According to PBEsol, Mg2CdCaO4 (Cm) has a unit cell volume (Z = 2) of 228.5 Å³.
At the PBEsol level, Ti3V2Si3 (P63/mcm) shows a volume of the unit cell (16 atoms) of 223.8 Å³.
According to r2SCAN, LaCuI4 (I41/a) has a unit cell volume (24 atoms) of 855.1 Å³.
According to PBEsol, calcium rhodium fluoride (CaRhF6) (R-3m) has a conventional cell volume (hexagonal axes, 24 atoms) of 290.9 Å³.
According to SevenNet-0 (machine-learned potential), Ti3Mn2Pd intermetallic (P4/mmm) has a volume of the conventional unit cell of 83.80 Å³, a number of atoms in the cell of 6 and a volume per atom of 13.97 Å³.
According to PET-OMat-S (machine-learned potential), Ti2PSn (P63/mmc) has a unit cell volume of 145.0 Å³ and a number of atoms in the cell of 8.
At the r2SCAN level, palladium telluride (Pd4Te) (P-42_1c) shows a unit cell volume (10 atoms) of 171.7 Å³ and a volume per atom of 17.17 Å³.
At the r2SCAN level, cesium potassium chromium iodide (CsKCrI4) (P-4n2) shows a cell volume of 692.0 Å³, a number of atoms in the cell of 14 and a volume per atom of 49.43 Å³.